Calculated properties

When YPd2B2C [I4/mmm] is calculated with PBEsol+DMFT, the linear specific heat coefficient γ is 7.704 mJ/(mol K²).

When TiGa2 [Cmmm] (-1.2% [010] uniaxial strain) is calculated with PBEsol+DMFT, the linear specific heat coefficient γ is 2.886 mJ/(mol K²).